Computed values

ThRu₂Sn₂ [#139]
functional: AM05
unit cell volume: 210.1 Å³
number of atoms in the cell: 10
volume per atom: 21.01 Å³

Mg₂AlB₄O [#166]
functional: r2SCAN
unit cell volume (hexagonal axes): 448.3 Å³
number of atoms in the cell: 48

AlB₇N₈ [#8]
functional: CHGNet 0.3.0 (machine-learned potential)
unit cell volume: 205.6 Å³
number of formula units Z: 2

NaLaCdO₃ [#44]
functional: HSE06
unit cell volume: 175.4 Å³
number of atoms in the cell: 12

Zn2SiSb2I2 [P-4m2]
functional: r2SCAN+D4
unit cell volume: 220.6 Å³
number of atoms in the cell: 7
volume per atom: 31.52 Å³

Zn₂ZrSn₃O₁₀ [#8]
functional: HSE06
unit cell volume (32 atoms): 422.0 Å³

PbSi₇ [#35]
functional: PBEsol
unit cell volume: 372.7 Å³
number of atoms in the cell: 16

Li₄Cr₃Ti₃V₂O₁₆ [#8]
functional: r2SCAN
unit cell volume: 553.3 Å³
number of formula units Z: 2

La₂AgAl₇ [#99]
functional: vdW-DF-C09
unit cell volume (10 atoms): 209.4 Å³

FePtPd₃Cu₃ [#25]
functional: PBEsol
unit cell volume (Z = 1): 105.7 Å³

RbZnBr3 [Pm-3m]
functional: r2SCAN+rVV10
unit cell volume: 141.3 Å³
number of atoms in the cell: 5

Li4CaP2 [R-3m]
functional: r2SCAN
unit cell volume (hexagonal axes, Z = 3): 348.0 Å³

SnSi₃C₂Ge₂ [#25]
functional: MACE-MPA-0 (machine-learned potential)
remark: doubtful: it relaxed to a cell whose proportions differ from the given one's by over 8%
unit cell volume: 133.3 Å³
number of formula units Z: 1

TaW₂C₂ [#12]
functional: SG4
unit cell volume (10 atoms): 117.8 Å³

BaTiO₂ [#160]
functional: PBE
unit cell volume (hexagonal axes): 220.2 Å³
number of formula units Z: 3

Co₆Ga₅Ge [#65]
functional: PBEsol
unit cell volume (Z = 2): 276.2 Å³

Zn₄In₅RhV₂O₁₈ [#12]
functional: r2SCAN
unit cell volume (60 atoms): 696.0 Å³

CaYAlO₄ [#107]
functional: r2SCAN
unit cell volume: 156.2 Å³
number of atoms in the cell: 14
volume per atom: 11.16 Å³

AgTlB4C4 [P2/m]
functional: PBE
unit cell volume: 126.5 Å³
number of formula units Z: 1

ZnCu [#187]
functional: SCAN
unit cell volume: 24.45 Å³
number of formula units Z: 1
volume per atom: 12.22 Å³

Cs₂Ga₂O(BO₃)₂ [#14]
functional: r2SCAN
unit cell volume: 847.6 Å³
number of formula units Z: 4

Y₃ScO₆ [#148]
functional: HSE06
unit cell volume (hexagonal axes): 842.1 Å³
number of atoms in the cell: 60
volume per atom: 14.04 Å³

Ti2PtNiCu2Al2 [P-4m2]
functional: vdW-DF
unit cell volume: 114.8 Å³
number of formula units Z: 1
volume per atom: 14.35 Å³

CsAgAlF6 [C2]
functional: r2SCAN
unit cell volume: 333.3 Å³
number of atoms in the cell: 18